{"formula": "K3SnF9", "sg": "C2/c", "xc": "r²SCAN", "electrons per atom (filled shells, F 2p)": 5.5, "band centre from the valence band top (filled shells, F 2p) [eV]": -1.12}
{"formula": "Au2Se", "sg": "Pn-3m", "xc": "r2SCAN+rVV10", "electrons per atom (filled shells, Au 5d)": 9.6, "band centre from the valence band top (filled shells, Au 5d) [eV]": -2.21, "electrons per atom (filled shells, Se 4p)": 4.5, "band centre from the valence band top (filled shells, Se 4p) [eV]": -3.30}
{"formula": "Na3GaRh2O6", "sg": "C2/m", "xc": "r²SCAN", "electrons per atom (filled shells, Ga 4s)": 0.6, "band centre from the valence band top (filled shells, Ga 4s) [eV]": -6.18, "electrons per atom (filled shells, Ga 4p)": 0.7, "band centre from the valence band top (filled shells, Ga 4p) [eV]": -5.21, "electrons per atom (filled shells, Rh 4d)": 7.4, "band centre from the valence band top (filled shells, Rh 4d) [eV]": -2.05}
{"formula": "La5Mg4Al", "sg": "P4/mmm", "xc": "r²SCAN", "electrons per atom (filled shells, La 5d)": 2.6, "band centre from the Fermi level (filled shells, La 5d) [eV]": -1.21, "electrons per atom (filled shells, La 4f)": 0.1, "band centre from the Fermi level (filled shells, La 4f) [eV]": -0.71, "electrons per atom (filled shells, Al 3p)": 2.0, "band centre from the Fermi level (filled shells, Al 3p) [eV]": -1.48}
{"formula": "KNiIrF6", "sg": "Imma", "xc": "r2SCAN+U", "electrons per atom (filled shells, K 3p)": 6.0, "band centre from the valence band top (filled shells, K 3p) [eV]": -13.17, "electrons per atom (filled shells, Ni 3d)": 8.1, "band centre from the valence band top (filled shells, Ni 3d) [eV]": -3.09, "electrons per atom (filled shells, Ir 5d)": 6.9, "band centre from the valence band top (filled shells, Ir 5d) [eV]": -1.93}
{"formula": "Sr2Pt3InGa4", "sg": "P-4m2", "xc": "r²SCAN", "electrons per atom (filled shells, Ga 4s)": 1.3, "band centre from the Fermi level (filled shells, Ga 4s) [eV]": -6.57, "electrons per atom (filled shells, Ga 4p)": 2.3, "band centre from the Fermi level (filled shells, Ga 4p) [eV]": -3.14}
{"formula": "Hf2Zr3Ga3", "sg": "P63/mcm", "xc": "r²SCAN", "electrons per atom (filled shells, Hf 5d)": 3.0, "band centre from the Fermi level (filled shells, Hf 5d) [eV]": -1.77, "electrons per atom (filled shells, Zr 4d)": 2.9, "band centre from the Fermi level (filled shells, Zr 4d) [eV]": -1.26, "electrons per atom (filled shells, Ga 4s)": 1.1, "band centre from the Fermi level (filled shells, Ga 4s) [eV]": -6.37}
{"formula": "C11H20N2O", "sg": "P21", "xc": "r2SCAN+rVV10", "electrons per atom (filled shells, C 2p)": 2.9, "band centre from the valence band top (filled shells, C 2p) [eV]": -4.77, "electrons per atom (filled shells, H 1s)": 0.7, "band centre from the valence band top (filled shells, H 1s) [eV]": -4.91, "electrons per atom (filled shells, O 2p)": 4.7, "band centre from the valence band top (filled shells, O 2p) [eV]": -2.72}
{"formula": "Sn6TaOF15", "sg": "Cc", "xc": "r²SCAN", "electrons per atom (filled shells, Sn 5s)": 1.7, "band centre from the valence band top (filled shells, Sn 5s) [eV]": -3.03, "electrons per atom (filled shells, Sn 5p)": 0.9, "band centre from the valence band top (filled shells, Sn 5p) [eV]": -3.18, "electrons per atom (filled shells, Ta 5d)": 2.1, "band centre from the valence band top (filled shells, Ta 5d) [eV]": -5.38}
{"formula": "Ru2HfGe", "sg": "Fm-3m", "xc": "r²SCAN", "electrons per atom (filled shells, Ru 4d)": 7.5, "band centre from the Fermi level (filled shells, Ru 4d) [eV]": -3.22, "electrons per atom (filled shells, Hf 5d)": 2.9, "band centre from the Fermi level (filled shells, Hf 5d) [eV]": -3.80, "electrons per atom (filled shells, Ge 4s)": 1.3, "band centre from the Fermi level (filled shells, Ge 4s) [eV]": -10.45}
{"formula": "K3LiHf2Te6", "sg": "C2/m", "xc": "r2SCAN+rVV10", "electrons per atom (filled shells, K 3p)": 6.0, "band centre from the valence band top (filled shells, K 3p) [eV]": -14.19, "electrons per atom (filled shells, Hf 5d)": 2.7, "electrons per atom (filled shells, Te 5s)": 1.8, "band centre from the valence band top (filled shells, Te 5s) [eV]": -10.52, "electrons per atom (filled shells, Te 5p)": 4.8}
{"formula": "HgSnSe", "sg": "Cmme", "xc": "r2SCAN+rVV10", "electrons per atom (filled shells, Hg 5d)": 10, "band centre from the Fermi level (filled shells, Hg 5d) [eV]": -7.18, "electrons per atom (filled shells, Sn 5s)": 1.9, "band centre from the Fermi level (filled shells, Sn 5s) [eV]": -6.46, "electrons per atom (filled shells, Sn 5p)": 1.9, "electrons per atom (filled shells, Se 4p)": 4.5}
{"formula": "Pa2CoC2", "sg": "I4/mmm", "xc": "r²SCAN", "electrons per atom (filled shells, Pa 6d)": 2.8, "electrons per atom (filled shells, Pa 5f)": 1.5, "band centre from the Fermi level (filled shells, Pa 5f) [eV]": -1.76, "electrons per atom (filled shells, Co 3d)": 7.7, "band centre from the Fermi level (filled shells, Co 3d) [eV]": -2.20, "electrons per atom (filled shells, C 2p)": 3.0}
{"formula": "BaPtSn3", "sg": "I4mm", "xc": "r²SCAN", "electrons per atom (filled shells, Sn 5p)": 2.8, "band centre from the Fermi level (filled shells, Sn 5p) [eV]": -3.04}
{"formula": "KLi4NbO5", "sg": "P-1", "xc": "r²SCAN", "electrons per atom (filled shells, K 3p)": 6.0, "band centre from the valence band top (filled shells, K 3p) [eV]": -12.51, "electrons per atom (filled shells, Nb 4d)": 2.6, "band centre from the valence band top (filled shells, Nb 4d) [eV]": -3.26, "electrons per atom (filled shells, O 2p)": 5.2, "band centre from the valence band top (filled shells, O 2p) [eV]": -1.78}
{"formula": "In6ReO12", "sg": "R-3", "xc": "r²SCAN", "electrons per atom (filled shells, O 2p)": 4.9, "band centre from the valence band top (filled shells, O 2p) [eV]": -4.16}